Computed values

We ran DFT-r2SCAN on orthorhombic Au8 Mg2 Sn1 in Immm, #71 and found that its states at Fermi level with spin-orbit coupling is 0.29 per eV per atom.